Calculated properties

monoclinic Nb7Ta2 in #12, -1% biaxial strain in the (100) plane
functional: DFT-PBEsol
lowest ω_opt(Γ) (< 0 if imaginary): 86.29 1/cm

non-crystalline Si-Mg-Ti-O (cation ratio Si:Mg:Ti = 54:26:20)
functional: r2SCAN+rVV10
remark: a learned potential made the glass
mean Z*_Mg: 2.13 e
mean Z*_O: -1.83 e
mean Z*_Si: 3.37 e
mean Z*_Ti: 4.09 e

BaNbF6 in R-3m
functional: DFT-r2SCAN
E_f: -3.66 eV atom⁻¹

cubic RhKCs2I6 in #225
functional: DFT-HSE06
calculated band gap: 1.93 eV

rhombohedral Sn2Pd5Mn3 in #166
functional: DFT-r2SCAN
nearest-neighbour bond length d(Mn–Pd): 2.65 Å
nearest-neighbour bond length d(Pd–Sn): 2.74 Å

monoclinic VInZnO4 in #12
functional: r2SCAN+U
energy above the hull (EAH): 60 meV atom⁻¹
crystallographic density D_x: 5.99 g/cm^3

ErFe2Al in P63/mmc, (10-10) surface
functional: DFT-r2SCAN
vacuum work function: 3.43 eV

Li2GeN2 in I4/mmm
functional: DFT-PBEsol
static ε_r: 6.3